α-aluminum fluoride
functional: DFT-PBEsol
unit cell volume (hexagonal axes, 24 atoms): 264.9 Å³

In4 Ni1 Sr1 (space group Cmcm)
functional: DFT-r2SCAN
volume of the conventional unit cell (24 atoms): 564.0 Å³

Ag1 Bi2 Te4 (space group R-3m)
functional: r2SCAN+rVV10
unit cell volume (hexagonal axes, Z = 6): 1434 Å³

BaSrCu2S3 (space group P21)
functional: DFT-r2SCAN
unit cell volume (70 atoms): 1560 Å³

Au1 Ca1 Sn1 (space group Pnma)
functional: DFT-r2SCAN
volume of the conventional unit cell (60 atoms): 1438 Å³

Ge1 Li1 Mn1 Ni1 (space group F-43m)
functional: DFT-r2SCAN
cell volume: 196.6 Å³
number of atoms in the cell: 16

CuTa2O6 (copper(II) tantalate) (space group P-1)
functional: DFT-HSE06
remark: not the ground state
volume of the unit cell: 113.1 Å³
number of atoms in the cell: 9

Al2 H1 Ni2 Pt4 (space group Pm)
functional: DFT-r2SCAN
conventional cell volume (9 atoms): 111.3 Å³